Computed values

According to DFT-r2SCAN, orthorhombic Pt$_{5}$Mo in Cmmm, orthorhombic has a volume of the unit cell (12 atoms) of 183.1 Å³.
At the DFT (LDA) level, D022 TaNi3 in I4/mmm shows a unit cell volume (Z = 2) of 92.29 Å³.
At the SG4 level, trigonal FeMgRbCsH$_{6}$ in P3m1, trigonal shows a unit cell volume (Z = 1) of 154.0 Å³.
At the DFT (LDA) level, ThPd2Ge2 in I4/mmm shows a cell volume V of 181.4 Å³, a number of formula units Z of 2 and a volume per atom of 18.14 Å³.
At the DFT (LDA) level, Ga4TeSeS2 in #156 shows a cell volume V of 187.5 Å³, a number of formula units Z of 1 and a volume per atom of 23.43 Å³.
According to r2SCANh, Al2NP in P3m1 has a cell volume of 59.43 Å³, a number of atoms in the cell of 4 and a volume per atom of 14.86 Å³.
At the DFT-PBEsol level, orthorhombic AgPd$_{3}$ZrHf in Imm2, orthorhombic shows a volume of the unit cell of 407.5 Å³ and a number of atoms in the cell of 24.
According to DFT-HSE06, rhombohedral InCdSbTe in R3m, rhombohedral has a unit cell volume (hexagonal axes) of 423.3 Å³ and a number of formula units Z of 3.
At the DFT-r2SCAN level, rock-salt SnAs in Fm-3m shows a cell volume of 189.9 Å³, a number of formula units Z of 4 and a volume per atom of 23.74 Å³.
At the DFT-PBEsol level, trigonal Al$_{7}$Zn$_{2}$ in P-31m, trigonal shows a unit-cell volume of 142.5 Å³ and a number of atoms in the cell of 9.
At the DFT-r2SCAN level, NbPt3 in P4/mmm shows a unit-cell volume of 63.11 Å³ and a number of atoms in the cell of 4.
According to DFT-HSE06, SrCu4P2 in R-3m has a volume of the unit cell (hexagonal axes) of 335.3 Å³, a number of formula units Z of 3 and a volume per atom of 15.96 Å³.